{"formula": "ordered Hf0.5Zr0.5O2", "sg": "Pc", "case": "hydrogen at an interstitial site complexed with hydrogen at an interstitial site, ordered alloy", "xc": "r2SCAN meta-GGA", "metastable transition level above valence band (+2/+1) [eV]": 4.21, "metastable transition level above valence band (+1/0) [eV]": 1.72, "metastable transition level above valence band (0/-1) [eV]": 4.29, "metastable transition level above valence band (-1/-2) [eV]": 2.06}
{"formula": "monoclinic HfO2", "case": "copper at an interstitial site complexed with indium incorporated on the hafnium sublattice", "xc": "HSE06 hybrid DFT", "remark": "the host may rearrange around In_Hf–Cu_i(-2)", "metastable transition level above valence band (-1/-2) [eV]": 4.76, "metastable transition level below conduction band (-1/-2) [eV]": 0.93}